r²SCAN run on Ru₂TaIn in P4/mmm finished: mean Bader basin volume (Ru) = 18.1 Å³, mean Bader basin volume (Ta) = 12.7 Å³, mean Bader basin volume (In) = 15.5 Å³
r²SCAN run on V₂WRu₃ in P4/mmm finished: mean Bader basin volume (V) = 8.9 Å³, mean Bader basin volume (W) = 15.3 Å³, mean Bader basin volume (Ru) = 16.6 Å³
r2SCAN+rVV10 run on Ba2Ag3SnSb4 in P-4m2 finished: mean Bader basin volume (Ba) = 28.7 Å³, mean Bader basin volume (Ag) = 23.1 Å³, mean Bader basin volume (Sn) = 27.8 Å³, mean Bader basin volume (Sb) = 32.4 Å³
r²SCAN run on LiNbO3-type ZnTiO₃ in R3c finished: mean Bader basin volume (Zn) = 8.9 Å³, mean Bader basin volume (Ti) = 7.0 Å³, mean Bader basin volume (O) = 11.8 Å³
r2SCAN+U run on Ba₄La₂Cu₂O₉ in P4̄n2 finished: mean Bader basin volume (Ba) = 24.1 Å³, mean Bader basin volume (La) = 18.1 Å³, mean Bader basin volume (Cu) = 10.4 Å³, mean Bader basin volume (O) = 14.4 Å³
r2SCAN+rVV10 run on Tl₃Bi₂InSe₆ in C2/m finished: mean Bader basin volume (Tl) = 30.3 Å³, mean Bader basin volume (Bi) = 23.9 Å³, mean Bader basin volume (In) = 17.3 Å³, mean Bader basin volume (Se) = 31.1 Å³
r²SCAN run on Y2Ga5 in C2/m finished: mean Bader basin volume (Y) = 16.9 Å³, mean Bader basin volume (Ga) = 21.4 Å³
r²SCAN run on CaRuO₄ in I4₁/amd finished: mean Bader basin volume (Ca) = 11.6 Å³, mean Bader basin volume (Ru) = 12.5 Å³, mean Bader basin volume (O) = 16.1 Å³
r²SCAN run on CaCu4In in F-43m finished: mean Bader basin volume (Ca) = 12.2 Å³, mean Bader basin volume (Cu) = 14.9 Å³, mean Bader basin volume (In) = 21.1 Å³
r²SCAN run on Ba5CaAu3 in P2/m finished: mean Bader basin volume (Ba) = 43.3 Å³, mean Bader basin volume (Ca) = 29.3 Å³, mean Bader basin volume (Au) = 57.7 Å³
r²SCAN run on La2Ga4O9 in Pbam finished: mean Bader basin volume (La) = 20.1 Å³, mean Bader basin volume (Ga) = 7.9 Å³, mean Bader basin volume (O) = 14.0 Å³
r²SCAN run on YSc₂Ag₂ in Cmcm finished: mean Bader basin volume (Y) = 18.1 Å³, mean Bader basin volume (Sc) = 15.7 Å³, mean Bader basin volume (Ag) = 30.2 Å³
r²SCAN run on GdPu₂H₈ in Immm finished: mean Bader basin volume (Gd) = 16.3 Å³, mean Bader basin volume (Pu) = 19.3 Å³, mean Bader basin volume (H) = 7.1 Å³
r²SCAN run on LaFeGe₃ in I4mm finished: mean Bader basin volume (La) = 21.4 Å³, mean Bader basin volume (Fe) = 14.0 Å³, mean Bader basin volume (Ge) = 20.2 Å³
r²SCAN run on Ca₃MgZn in Pm3̄m finished: mean Bader basin volume (Ca) = 19.0 Å³, mean Bader basin volume (Mg) = 47.5 Å³, mean Bader basin volume (Zn) = 48.8 Å³
r²SCAN run on VMn₄Ga in C2/m finished: mean Bader basin volume (V) = 12.5 Å³, mean Bader basin volume (Mn) = 14.1 Å³, mean Bader basin volume (Ga) = 17.0 Å³